First-principles data

At the DFT-r2SCAN level, Al10 Ru2 Yb1 in Cmcm shows an elastic stiffness constant C44 of 74.1 GPa, an elastic stiffness constant C55 of 70.6 GPa and an elastic stiffness constant C66 of 59.5 GPa.
At the DFT-r2SCAN level, aluminum incorporated on the boron sublattice (AlB) in B4 Rh4 Y1 in P4_2/nmc (1 in 16) shows an average DOS within approximately ±0.4 eV of the Fermi level of 0.380 states/eV per atom.
At the DFT-r2SCAN level, Ag3 Ba2 Mg1 Zn4 in P-4m2 shows a λ_dip (reflectance) of 440 nm and a reflectivity at the bottom of the spectral dip of 60 %.
According to DFT-r2SCAN, Ag1 Sc1 Se2 in P-3m1 has a shear modulus G of 22 GPa and an E-modulus of 59 GPa.
According to DFT-r2SCAN, Ga1 Mn3 N1 in Pm-3m has a largest atomic magnetic moment of 3.14 Bohr magnetons, a magnetization of 0.64 T, a magnitude of the spin polarisation P at the Fermi energy of 14 % and an energy of the lowest non-ferromagnetic order relative to the ferromagnetic state of -108.4 meV per magnetic atom. Experiment gives it an ordered moment of 2.34 μB (cubic, for Mn, 4.2 K).
At the DFT-PBEsol level, CaMg2S3 in P-3m1 shows a bulk elastic modulus of 72 GPa.
According to DFT-r2SCAN, In5 Ir2 Ti4 in P2/m has a Ti 3d orbital occupancy per atom of 2.9, a DOS-weighted average of E − E_F over occupied Ti 3d states of -2.09 eV, an Ir 5d orbital occupancy per atom of 7.9, a DOS-weighted average of E − E_F over occupied Ir 5d states of -3.67 eV, an In 5s orbital occupancy per atom of 1.1 and a DOS-weighted average of E − E_F over occupied In 5s states of -6.06 eV.
According to DFT-HSE06, LaRhP in P63/mmc (remark: doubtful: the average over energy may be far from the value at the Fermi level itself, and can even change the other way) has an average DOS within approximately ±0.2 eV of the Fermi level of 0.560 states/eV per atom.
At the r2SCAN+rVV10 level, B1 Li1 P2 Rb2 in C2/m shows a mean Rb Bader volume of 29.0 Å3, a mean Li Bader volume of 4.3 Å3, a mean B Bader volume of 18.4 Å3 and a mean P Bader volume of 38.1 Å3.
According to r2SCAN+rVV10, C12H18Au2CuN6 in P2_1 has a bulk elastic modulus of 12 GPa.
According to DFT-PBEsol, chalcopyrite ZnSiP2 in I-42d (at 5 GPa) has a lowest zone-center optical phonon frequency (negative if imaginary) of 93.05 cm-1.
According to WC, trigonal BaSi2 in P-3m1 has an average DOS within approximately ±0.2 eV of the Fermi level of 0.325 states/eV per atom and a mean Fermi speed of 5.483 10⁵ m/s.
At the r2SCAN+rVV10 level, I6 In2 Pr1 Tl1 in R3 shows a Tl 6s orbital occupancy per atom of 2.0, a centroid of the occupied Tl 6s PDOS (E_VBM = 0) of -4.53 eV, a Tl 6p orbital occupancy per atom of 0.9, a Pr 5d orbital occupancy per atom of 1.8, an In 5s orbital occupancy per atom of 2.0 and a centroid of the occupied In 5s PDOS (E_VBM = 0) of -2.73 eV.
According to DFT-PBEsol, Au1 Nb8 in I4/mmm has a lowest zone-center optical phonon frequency (negative if imaginary) of 98.35 cm-1.
According to DFT-r2SCAN, Al1 Lu2 Si2 in Immm (remark: metallic, and in good metals electrons carry most of the heat) has a κ_el at 300 K from the Wiedemann–Franz relation of 35 W/m-K, a bulk modulus divided by modulus of rigidity of 1.48, a longitudinal acoustic velocity of 4.98 km s⁻¹, a speed of sound (transverse waves) of 2.97 km s⁻¹, an average speed of sound of 3.29 km s⁻¹, a Debye temperature θ_D of 368 K and a minimum lattice thermal conductivity κ_min of 0.86 W/m-K.
At the Boltzmann equation in r2SCAN level, Ba1 Sn1 Sr1 in Pnma (temperature: 300) shows an isotropic average of the lattice thermal conductivity at 300 K at the r2SCAN level of 1.04 W/m-K, a smallest eigenvalue of the κ_L tensor at 300 K (r2SCAN-BTE) of 0.91 W/m-K, a κ_L,max/κ_L,min at 300 K (r2SCAN, BTE) of 1.22, a mean ratio of phonon line width to phonon frequency at 300 K (DFT-BTE, r2SCAN) of 1.80 % and a fraction of the phonon thermal conductivity carried by interband tunneling at 300 K (r2SCAN BTE) of 9.35 %.